Calculated properties

With DFT (PBE), we obtain for tetragonal LaNbO4 in P-4m2 a unit cell volume of 76.91 Å³ and a number of formula units Z of 1.